- Fe1 Mo1 O4 (P2/c): r2SCAN+U mass density 5.36 g/cm^3, decomposition energy (negative if stable) 10 meV atom⁻¹; vs experimental value: Fe1 Mo1 O4 (β (MnMoO4 type, monoclinic), C2/m): density = 4.368 g/cm³ (X-ray density)
- F9 Hg1 K3 Zn2 (P-3m1): r2SCAN+SOC energy separation of the spin-split valence bands 0.00 meV, spin-splitting parameter α of the valence band 0.00 eV Å, CB spin splitting 0.00 meV, CB spin-splitting coefficient α 0.00 eV Å
- ScZrRuGa (P4mm), (110) surface, 11.5 Å film: rev-vdW-DF2 density of states within about 0.2 eV of the Fermi energy 0.665 states/eV per atom
- ZnSO4·7H2O (P212121): HSE06+D3 elastic stiffness constant C33 38.1 GPa, elastic stiffness constant C44 12.8 GPa, elastic stiffness constant C66 20.3 GPa
- C20H28CoN4O12 (P-1): r2SCAN+rVV10 energy above the ground-state hull 133 meV atom⁻¹, atomization energy per atom 4.79 eV/atom, mass density 1.69 g/cm^3
- C5 Nb2 Si3 (I-4m2), -2.4% biaxial strain in the (001) plane: PBEsol+DMFT highest long-lived on-site d-electron moment in the paramagnetic (PM) phase 0.087 Bohr magnetons, largest unscreened (instantaneous) d-shell local moment 1.622 Bohr magnetons, ratio of the quasiparticle effective mass to the band mass 1.062
- Sc2 Te3 (C2/c), at 4 GPa: PET-OMAD-S (machine-learned potential) lowest zone-center optical phonon frequency (negative if imaginary) 41.03 1/cm
- Ba1 Cu3 F12 Li4 (Im-3): DFT-r2SCAN bulk modulus 70 GPa